Simulation summary

## Cs2ZnMnCl6 (Fm-3m, No. 225)
r2SCAN+U+rVV10 results
energy above hull: 28 meV/atom
density: 3.91 g/cm³

## CaCuO2 (P4/mmm)
r2SCANh results
magnetic moment: 0.00 μB per atom

## BiCuS2 (Pnma), Ni on Cu's site
r2SCAN+rVV10 with HSE06 band edges results
transition level above valence band (+1/0): 0.63 eV
transition level below conduction band (+1/0): 0.67 eV
transition level above valence band (0/-1): 1.05 eV
transition level below conduction band (0/-1): 0.25 eV

## La10ZnAgPb6 (P-31m, No. 162)
r2SCAN+SOC results
remark: doubtful: the cell and its end members may not have kept one structure
energy of mixing from La5ZnPb3 and La5AgPb3 in the P63/mcm structure: 2.169 meV/atom

## Ti4Ta2CoNi (P4/mmm)
EAM (force field) results
volume: 16.1 Å³ per atom

## Mn2Pd6Ag (C2/m), (001) surface, 7.8 Å film
r²SCAN results
remark: not the ground state
work function: 4.71 eV

## PdTiSe4 (P2/m)
r2SCAN+rVV10 results
exfoliation energy: 20.6 meV/Å²
exfoliation energy: 75 meV/atom
exfoliation energy from a better stacking: 22.1 meV/Å²
layer states at Fermi level: 0.24 per eV per atom
layer band overlap: 0.26 eV

## LiPtIn2 (Fm-3m, No. 225)
r2SCAN+rVV10 results
volume: 17.3 Å³ per atom